First-principles data

* La$_{2}$Al$_{2}$Ge$_{3}$ (space group C2/m, #12): r2SCAN absorption of a small sphere in water (400 to 700 nm) 10 μm²/μm³, absorption of a small sphere in water (700 to 1350 nm) 4.7 μm²/μm³
* YMg$_{2}$Pt$_{2}$ (space group Cmc2$_{1}$, #36): r2SCAN absorption of a small sphere in water (400 to 700 nm) 23 μm²/μm³, absorption of a small sphere in water (700 to 1350 nm) 4.6 μm²/μm³
* Ta$_{4}$SiC$_{2}$P (space group P$\bar{6}$m2, #187): r2SCAN absorption of a small sphere in water (400 to 700 nm) 13 μm²/μm³, absorption of a small sphere in water (700 to 1350 nm) 4.2 μm²/μm³
* La$_{2}$Ni$_{3}$PtSi$_{4}$ (space group P$\bar{4}$m2, #115): r2SCAN absorption of a small sphere in water (400 to 700 nm) 18 μm²/μm³, absorption of a small sphere in water (700 to 1350 nm) 7.6 μm²/μm³
* Sc$_{5}$Rh$_{4}$Cu (space group P4/mmm, #123): r2SCAN absorption of a small sphere in water (400 to 700 nm) 24 μm²/μm³, absorption of a small sphere in water (700 to 1350 nm) 5.3 μm²/μm³
* La$_{2}$Ir$_{3}$Ge$_{5}$ (space group Ibam, #72): r2SCAN absorption of a small sphere in water (400 to 700 nm) 13 μm²/μm³, absorption of a small sphere in water (700 to 1350 nm) 6.4 μm²/μm³
* Y$_{2}$PdZn (space group P4/mmm, #123): r2SCAN absorption of a small sphere in water (400 to 700 nm) 27 μm²/μm³, absorption of a small sphere in water (700 to 1350 nm) 6.3 μm²/μm³
* La$_{3}$Cu$_{2}$AgIn$_{3}$ (space group P$\bar{6}$2m, #189): r2SCAN absorption of a small sphere in water (400 to 700 nm) 17 μm²/μm³, absorption of a small sphere in water (700 to 1350 nm) 4.5 μm²/μm³
* VH2 (space group I4/mmm): r2SCAN absorption of a small sphere in water (400 to 700 nm) 18 μm²/μm³, absorption of a small sphere in water (700 to 1350 nm) 4.0 μm²/μm³
* MgCo2Al9 (space group P6/mmm): r2SCAN absorption of a small sphere in water (400 to 700 nm) 8.8 μm²/μm³, absorption of a small sphere in water (700 to 1350 nm) 4.6 μm²/μm³
* Cs$_{2}$HgF (space group C2/m, #12): r²SCAN+rVV10 absorption of a small sphere in water (400 to 700 nm) 12 μm²/μm³, absorption of a small sphere in water (700 to 1350 nm) 22 μm²/μm³
* LaRhGe$_{2}$ (space group Cmcm, #63): r2SCAN absorption of a small sphere in water (400 to 700 nm) 19 μm²/μm³, absorption of a small sphere in water (700 to 1350 nm) 7.6 μm²/μm³
* CuCo3Pd2Se8 (space group R3m): r2SCAN absorption of a small sphere in water (400 to 700 nm) 16 μm²/μm³, absorption of a small sphere in water (700 to 1350 nm) 5.4 μm²/μm³
* Ba$_{3}$Sr$_{2}$Al$_{5}$Sn (space group P$\bar{6}$m2, #187): r2SCAN absorption of a small sphere in water (400 to 700 nm) 17 μm²/μm³, absorption of a small sphere in water (700 to 1350 nm) 5.5 μm²/μm³
* Sr$_{2}$Zn$_{4}$GaSn$_{3}$ (space group P$\bar{4}$m2, #115): r2SCAN absorption of a small sphere in water (400 to 700 nm) 11 μm²/μm³, absorption of a small sphere in water (700 to 1350 nm) 6.4 μm²/μm³
* Pt12CuSn3 (space group P4/mmm): r2SCAN absorption of a small sphere in water (400 to 700 nm) 11 μm²/μm³, absorption of a small sphere in water (700 to 1350 nm) 2.8 μm²/μm³
* Y$_{2}$PdAuGa$_{4}$ (space group Amm2, #38): r2SCAN absorption of a small sphere in water (400 to 700 nm) 14 μm²/μm³, absorption of a small sphere in water (700 to 1350 nm) 4.5 μm²/μm³
* CaAgAu2Ga (space group I-4m2): r2SCAN absorption of a small sphere in water (400 to 700 nm) 31 μm²/μm³, absorption of a small sphere in water (700 to 1350 nm) 4.3 μm²/μm³
* Sr2AuSn (space group P4/mmm): r2SCAN absorption of a small sphere in water (400 to 700 nm) 31 μm²/μm³, absorption of a small sphere in water (700 to 1350 nm) 5.7 μm²/μm³
* NiRhZnIn (space group Pmmm, #47): r2SCAN absorption of a small sphere in water (400 to 700 nm) 24 μm²/μm³, absorption of a small sphere in water (700 to 1350 nm) 5.6 μm²/μm³
* LaYGeS (space group R3m, #160): r²SCAN+rVV10 absorption of a small sphere in water (400 to 700 nm) 16 μm²/μm³, absorption of a small sphere in water (700 to 1350 nm) 7.9 μm²/μm³
* BaMgIn (space group C2/m): r2SCAN absorption of a small sphere in water (400 to 700 nm) 18 μm²/μm³, absorption of a small sphere in water (700 to 1350 nm) 5.9 μm²/μm³
* Sc$_{4}$IrPd$_{2}$Sn (space group R$\bar{3}$m, #166): r2SCAN absorption of a small sphere in water (400 to 700 nm) 20 μm²/μm³, absorption of a small sphere in water (700 to 1350 nm) 6.6 μm²/μm³
* La$_{2}$PdSi$_{2}$ (space group C2/m, #12): r2SCAN absorption of a small sphere in water (400 to 700 nm) 16 μm²/μm³, absorption of a small sphere in water (700 to 1350 nm) 5.7 μm²/μm³